DFT results

crystal & symmetry & theory & enthalpy of formation [eV atom⁻¹] & expt. \\
\hline
ScCl3 & P63/mmc & HSE06+D3 & -2.30 & ScCl3 (R-3): formation enthalpy -925.1 kJ/mol, or -2.397 eV/atom (298 K) \\